First-principles data

Task: estimate the PBEsol result for AlPdTe₄ (space group C2/m, #12).
Answer: unit-cell volume 300.4 Å³ and number of atoms in the cell 12

Task: estimate the bond-order (force field) result for ZnCdTe₂ (space group R3m, #160).
Answer: unit-cell volume (hexagonal axes) 367.9 Å³ and number of formula units Z 3

Q: What does PET-OMat-S (machine-learned potential) give for ordered Zr₀.₅Hf₀.₅N (space group P4/mmm, #123)?
A: The unit-cell volume is 47.55 Å³ and the number of atoms in the cell is 4.

Q: What does PBEsol give for GaGe (space group I4̄m2, #119)?
A: The unit-cell volume is 72.52 Å³ and the number of atoms in the cell is 4.

Task: estimate the r²SCAN result for Pb₄Ca₂Eu (space group Immm, #71).
Answer: unit-cell volume (14 atoms) 467.2 Å³

Task: estimate the rVV10 result for C₂H₁₂Al₂N₂ (space group P2₁/c, #14).
Answer: unit-cell volume (36 atoms) 341.4 Å³ and volume per atom 9.483 Å³

Q: What does SevenNet-0 (machine-learned potential) give for AlTa₂Zr₃C₂ (space group P3m1, #156)?
A: The unit-cell volume is 136.2 Å³ and the number of formula units Z is 1.

Q: What does PBEsol give for Ni₄ZrAs₂ (space group P4₂/mnm, #136)?
A: The unit-cell volume (14 atoms) is 181.8 Å³ and the volume per atom is 12.98 Å³.

Q: What does MACE-MPA-0 (machine-learned potential) give for Nb₄ZrHfC₂N₄ (space group C2/m, #12)?
A: The unit-cell volume (24 atoms) is 275.0 Å³ and the volume per atom is 11.46 Å³.

Q: What does LAK give for Ti2TaRh (space group P4/mmm)?
A: The unit-cell volume is 66.86 Å³ and the number of atoms in the cell is 4.

Task: estimate the PET-OMat-S (machine-learned potential) result for ordered Ge₀.₃Si₀.₇ (space group R3m, #160).
Answer: unit-cell volume (hexagonal axes) 638.6 Å³, number of atoms in the cell 30 and volume per atom 21.29 Å³

Task: estimate the r²SCAN result for Si₂B₂O₇ (space group P3̄1m, #162).
Answer: unit-cell volume (Z = 1) 96.47 Å³ and volume per atom 8.770 Å³

Q: What does r²SCAN give for Ga₁₂TiSc₃ (space group P4/mmm, #123)?
A: The unit-cell volume is 263.8 Å³ and the number of atoms in the cell is 16.

Task: estimate the PET-MAD-S 1.6 (machine-learned potential) result for Ag2ZnSiO4 (space group Pc).
Answer: unit-cell volume (16 atoms) 207.6 Å³

Task: estimate the PBEsol result for CdP2 (space group Pna21).
Answer: unit-cell volume 274.4 Å³ and number of atoms in the cell 12

Task: estimate the HISS result for SrGe4O9 (space group C2).
Answer: unit-cell volume (28 atoms) 346.5 Å³

Task: estimate the rev-vdW-DF2 result for Nb6FeAl (space group Pm-3).
Answer: unit-cell volume (8 atoms) 133.0 Å³

Task: estimate the vdW-DF3-opt2 result for TiB (space group Pnma).
Answer: unit-cell volume 84.00 Å³, number of formula units Z 4 and volume per atom 10.50 Å³

Q: What does HISS give for PtNiCoCr (space group Pmmm, #47) (remark: doubtful)?
A: The unit-cell volume (Z = 1) is 56.44 Å³.

Q: What does PET-OMat-S (machine-learned potential) give for MgSiN₂ (space group R3̄m, #166)?
A: The unit-cell volume (hexagonal axes) is 103.1 Å³ and the number of formula units Z is 3.

Task: estimate the r²SCAN result for CeLi₂SbSe₄ (space group I4̄m2, #119).
Answer: unit-cell volume (16 atoms) 391.2 Å³

Q: What does r²SCAN give for Cs6Cr5S8 (space group Cm)?
A: The unit-cell volume (Z = 2) is 1174 Å³ and the volume per atom is 30.89 Å³.

Q: What does PET-OMat-S (machine-learned potential) give for Co₃Cr (space group Pm3̄m, #221)?
A: The unit-cell volume is 42.90 Å³, the number of formula units Z is 1 and the volume per atom is 10.73 Å³.

Q: What does PBEsol give for Mg2Cd2BeSe5 (space group Imm2)?
A: The unit-cell volume is 495.2 Å³ and the number of formula units Z is 2.

Task: estimate the r²SCAN result for Ga₄InCoZr (space group P4/mmm, #123).
Answer: unit-cell volume (Z = 1) 118.0 Å³

Task: estimate the r2SCANh result for MgAgAs-type PdHoSb.
Answer: unit-cell volume 277.6 Å³ and number of formula units Z 4

Task: estimate the r2SCAN+rVV10 result for Sr₆Ge₂ON (space group Fm3̄m, #225).
Answer: unit-cell volume (Z = 4) 1043 Å³

Q: What does PBE+D3(BJ) give for ZnSn3O4 (space group I4mm)?
A: The unit-cell volume is 273.3 Å³ and the number of formula units Z is 2.

Q: What does r2SCAN+U give for WCrGaO₆ (space group Cmmm, #65)?
A: The unit-cell volume (Z = 4) is 373.7 Å³.

Q: What does r2SCAN+rVV10 give for Cs3Y2HfS6 (space group C2/m)?
A: The unit-cell volume (Z = 2) is 649.4 Å³.

Q: What does r²SCAN give for Ti3Ta2C4 (space group C2/m)?
A: The unit-cell volume (18 atoms) is 209.5 Å³.

Q: What does rev-vdW-DF2 give for MoVSe₂Te₂ (space group P6̄m2, #187)?
A: The unit-cell volume is 136.0 Å³ and the number of formula units Z is 1.